First-principles data

When HfMoN2 (Pnma) is calculated with r2SCAN meta-GGA, the D_calc is 11.59 g/cm3, the energy relative to the most stable decomposition products is 15 meV/atom, the E_coh is 6.65 eV/atom and the density of states at the Fermi level is 0.25 per eV per atom.

We ran r2SCAN and r2SCAN+rVV10 on BaSn3S4 (Pm) and found that its maximum polar-mode LO frequency ωLO is 326 cm-1.

We ran r2SCAN + SOC on NiPS (P2_13) and found that its spin part of the magnetisation is 0.13 T.

When InAlO3 (P6_3/mmc) is calculated with HSE06 hybrid DFT, the theoretical energy band gap is 4.11 eV.